r2SCAN + spin-orbit coupling predicts that electrons in the conduction band of AuCsH3N (C2/c, no. 15) (remark: The undoped crystal's own electrons and holes change the coefficient by 10 μV/K or more up to 10¹⁸ per cm³ at 900 K, and the second set's often at heavier doping and lower temperature too. Those values hang on the gap, and on giving electrons and holes the same relaxation time. r2SCAN usually makes a gap too narrow. HSE06 gives these bands a gap of 1.08 eV) has a thermoelectric power (TEP) at 300 K with doping of 1e+18 per cubic centimetre of -530 μV K⁻¹, a thermoelectric power (TEP) at 300 K with doping of 1e+19 per cubic centimetre of -335 μV K⁻¹, a thermoelectric power (TEP) at 300 K with doping of 1e+20 per cubic centimetre of -162 μV K⁻¹ and a thermoelectric power (TEP) at 300 K with doping of 1e+21 per cubic centimetre of -33 μV K⁻¹.
HSE06 + spin-orbit coupling gives positive charge carriers (holes) in luzonite-type In0.25Ga0.75As a thermoelectric power (TEP) at 300 K with doping of 1e+18 per cubic centimetre of 440 μV K⁻¹, a thermoelectric power (TEP) at 300 K with doping of 1e+19 per cubic centimetre of 249 μV K⁻¹, a thermoelectric power (TEP) at 300 K with doping of 1e+20 per cubic centimetre of 98 μV K⁻¹ and a thermoelectric power (TEP) at 300 K with doping of 1e+21 per cubic centimetre of 35 μV K⁻¹.